Computed values

F<sub>4</sub>KrV in P4/mbm, #127 | r2SCAN+rVV10 | net moment per formula unit 0.00 μB
Bi<sub>2</sub>In<sub>4</sub>Se<sub>9</sub> in P2<sub>1</sub>/m, #11 | HSE06+D3 | net moment per formula unit 0.00 μB
Fe<sub>7</sub>Pb in I4/mmm, #139 | HSE06 (remark: another spin order may be lower) | net moment per formula unit 20.26 μB
Hf<sub>2</sub>O<sub>8</sub>TaTi in C222, #21 | r2SCAN (remark: not the ground state) | net moment per formula unit 1.00 μB